{"compound": "Ni2 P2 S3 Se3", "space_group": "No. 1", "system": "at 300 K", "method": "r2SCAN+rVV10", "v_median of heat carriers along the axis of smallest κ [km/s]": 1.7, "median relaxation time of heat-carrying phonons along the lowest-κ direction [ps]": 63}
{"compound": "K3B6O10Cl", "space_group": "R3m", "system": "at 300 K", "method": "DFT (r2SCAN)", "median group speed of heat-conducting phonon modes [km/s]": 2.5}
{"compound": "nickel(II) bis(hydrogencyanamide)", "space_group": "No. 58", "system": "at 300 K", "method": "DFT (r2SCAN)", "median group speed of heat-conducting phonon modes [km/s]": 3.6}
{"compound": "elemental phosphorus", "space_group": "No. 164", "system": "at 600 K", "method": "r2SCAN+rVV10", "median velocity of phonons carrying heat along the best-conducting direction [km/s]": 3.6, "median relaxation time τ of the heat carriers in the direction of maximum thermal conductivity [ps]": 9.4}
{"compound": "BaSi4O9", "space_group": "P-6c2", "system": "at 600 K", "method": "DFT (r2SCAN)", "v_median of heat carriers along the axis of smallest κ [km/s]": 2.1, "median relaxation time of heat-carrying phonons along the lowest-κ direction [ps]": 3.2}
{"compound": "Na1 P1 Sn1", "space_group": "No. 186", "system": "at 600 K", "method": "r2SCAN+rVV10", "v_median of heat carriers along the axis of smallest κ [km/s]": 1.3, "median relaxation time of heat-carrying phonons along the lowest-κ direction [ps]": 5.6}
{"compound": "GeS", "space_group": "P21/m", "system": "at 300 K", "method": "r2SCAN+rVV10", "v_median of heat carriers along the axis of smallest κ [km/s]": 1.4, "median relaxation time of heat-carrying phonons along the lowest-κ direction [ps]": 22}
{"compound": "Hg1 Mg1 Se2", "space_group": "No. 160", "system": "at 300 K", "method": "r2SCAN+rVV10", "v_median of heat carriers along the axis of smallest κ [km/s]": 1.2, "median relaxation time of heat-carrying phonons along the lowest-κ direction [ps]": 41}
{"compound": "Mo1 O8 Rb1 S2", "space_group": "No. 147", "system": "at 300 K", "method": "r2SCAN+U", "v_median of heat carriers along the axis of smallest κ [km/s]": 1.6}
{"compound": "BaGeTeO6", "space_group": "P-31c", "system": "at 300 K", "method": "DFT (r2SCAN)", "median velocity of phonons carrying heat along the best-conducting direction [km/s]": 2.1, "median relaxation time τ of the heat carriers in the direction of maximum thermal conductivity [ps]": 11}
{"compound": "N2 Si1 Sr1", "space_group": "No. 14", "system": "at 600 K", "method": "DFT (r2SCAN)", "median velocity of phonons carrying heat along the best-conducting direction [km/s]": 2.5, "median relaxation time τ of the heat carriers in the direction of maximum thermal conductivity [ps]": 0.52}
{"compound": "FeNbTe3", "space_group": "P21/m", "system": "at 300 K", "method": "r2SCAN+rVV10", "v_median of heat carriers along the axis of smallest κ [km/s]": 0.96, "median relaxation time of heat-carrying phonons along the lowest-κ direction [ps]": 63}